ClCu2N (space group #5) by PBE+D3 => cell volume V 131.4 Å³, number of formula units Z 2, volume per atom 16.43 Å³
Co6TaTi (space group #25) by PET-OMat-S (machine-learned potential) => cell volume V (Z = 1) 95.11 Å³
Cu2LiSe4V (space group #111) by HSE => cell volume V 197.3 Å³, number of atoms in the cell 8
AgAl2Au4Cu (space group #166) by EAM (force field) => cell volume V (hexagonal axes) 398.2 Å³, number of formula units Z 3
Ge2NbTa2Zr (space group #99) by r2SCAN+SOC => cell volume V 107.4 Å³, number of formula units Z 1
CdCu5 (space group #191) by PET-OMAD-S (machine-learned potential) => cell volume V (Z = 1) 81.18 Å³
B2CoFe (space group #11) by r2SCAN+rVV10 => cell volume V 62.07 Å³, number of atoms in the cell 8
AgAuGa2Se4 (space group I-4) by SG4 => cell volume V 386.2 Å³, number of atoms in the cell 16, volume per atom 24.13 Å³
Co2SiP4S (space group C2/m) by GGA-PBE => cell volume V 468.2 Å³, number of atoms in the cell 32
Ca3In3O14Si2Ta (space group #150) by r²SCAN => cell volume V 313.3 Å³, number of atoms in the cell 23
AlNi6Zn5 (space group #12) by r²SCAN => cell volume V 278.2 Å³, number of formula units Z 2
Al2GaP3 (space group #156) by GFN1-xTB (tight binding) => cell volume V (6 atoms) 130.6 Å³, volume per atom 21.77 Å³